With HSE06+BSE, we obtain for KNO3-III an Eb^exc of the direct-exciton ground state of 4.380 eV.

With r²SCANh, we obtain for Pb4ZrTi3O12 (I4mm) a theoretical Eg (with SOC) of 3.16 eV, a density of 7.81 g/cm3 and an energy relative to competing phases of 19 meV/atom.

With DFT (r2SCAN), we obtain for MgTiAgAu (F-43m) a position of the reflectivity dip of 460 nm and a dip reflectivity R_dip of 40 %.

With r²SCAN+rVV10 with HSE06 band edges, we obtain for La at the Ba position in Ba2HfSe2S2 (No. 139) a transition level ε(0/+) measured from the VBM of 1.40 eV and a donor ionization energy (0/+) of 0.01 eV.

With r²SCAN+rVV10, we obtain for BaCaNiZn (R3m) an average volume of barium atoms by Bader partitioning of 38.8 Å3, an average volume of calcium atoms by Bader partitioning of 29.1 Å3, an average volume of nickel atoms by Bader partitioning of 28.0 Å3 and an average volume of zinc atoms by Bader partitioning of 24.8 Å3.

With hybrid DFT (HSE06), we obtain for a complex of F at the C position and Mg at the Si position in 4H-SiC (remark: shallow levels aren't counted) a highest stable q of 1 e and a lowest stable charge state of -1 e.

With DFT (r2SCAN), we obtain for beta1-NiZn (No. 123) an RMS Fermi velocity vF,rms of 8.27 10⁵ m/s, an a-axis plasma energy ħω_p of 5.52 eV, a Drude plasma frequency for E ∥ b of 5.52 eV and a c-axis plasma frequency of 8.07 eV.

With DFT (r2SCAN), we obtain for Ag2ZnSiO4 (No. 82) a high-frequency relative permittivity of 4.09, an ε0 − ε∞ of 6.31, a refractive index (RI) of 2.02, a birefringence of 0.041, a below-bandgap Fresnel reflectance of 0.114 and an electronic polarizability αe of 12.5 Å³ per formula unit.

Calculations on Ba2Y(BO3)2Cl (No. 11) with DFT (r2SCAN) yield a first moment of the normalized barium partial phonon density of states of 95 1/cm, a first moment of the normalized yttrium partial phonon density of states of 198 1/cm, a first moment of the normalized boron partial phonon density of states of 900 1/cm, a first moment of the normalized oxygen partial phonon density of states of 459 1/cm and a first moment of the normalized chlorine partial phonon density of states of 123 1/cm.

With DFT (r2SCAN), we obtain for LaRhSi (No. 14) a mean Bader effective charge QB of La of 1.49 e, a mean Bader effective charge QB of Rh of -1.36 e and a mean Bader effective charge QB of Si of -0.12 e.

Calculations on Ga on Ge's site in GeNb2O6 (Cc) with r²SCAN with HSE06 band edges yield a transition level ε(0/+) measured from the VBM of 1.56 eV, a donor ionization energy (0/+) of 1.13 eV, an acceptor ionization energy (-/0) of 1.80 eV and a transition level ε(-/0) measured down from the CBM of 0.89 eV.

With r²SCAN with HSE06 band edges, we obtain for Si at the Ga position in CuBeGaSe3 (No. 8) (remark: further charges may be stable) a transition level ε(-/+) measured from the VBM of 1.29 eV and a transition level ε(-/+) measured down from the CBM of 0.50 eV.

With DFT (r2SCAN), we obtain for columbite-type ZnV2O6 a splitting of the top two valence bands of 0.00 eV.

Calculations on LuMn6Sn6 (No. 191) with DFT (r2SCAN) yield a number of 5s electrons per tin atom in filled states of 1.5, a barycentre of the filled part of the Sn 5s band referenced to the Fermi energy of -7.72 eV, a number of 5p electrons per tin atom in filled states of 3.0 and a barycentre of the filled part of the Sn 5p band referenced to the Fermi energy of -3.31 eV.

Calculations on CsIrF6 (No. 166) (ε_[0001] = -0.75%, uniaxial) with DFT (r2SCAN) (remark: doubtful: the average over energy may be far from the value at the Fermi level itself, and can even change the other way) yield a N(E) within ~0.2 eV of EF of 0.981 states/eV per atom.

With r²SCAN+rVV10 with HSE06 band edges, we obtain for an YNi2(110) [Fd-3m] contact to Cu2O(110) [Pn-3m] (remark: this method failed a lab check: a barrier's change between two metals on one substrate) a barrier height ΦBn of 0.495 eV and a barrier height ΦBp of 1.46 eV.